## Ba₃NiO₅ (#140)
r²SCAN+U results
density: 5.98 g/cm³

## monoclinic ZrO2 (P21/c), N on O's site next to Si on Zr's site
DFT-r2SCAN results
remark: N_O–Si_Zr(+4) has rearranged away from the named sites
transition level above valence band (+4/+3): 0.51 eV

## LaCuP2 (P4/nmm)
DFT-r2SCAN results
reflectance (450 nm): 40 %
reflectance (550 nm): 37 %
reflectance (633 nm): 37 %
reflectance (650 nm): 37 %

## Hg₄MgS₄Te (#44)
DFT-HSE06 results
formation energy: -0.5 eV/atom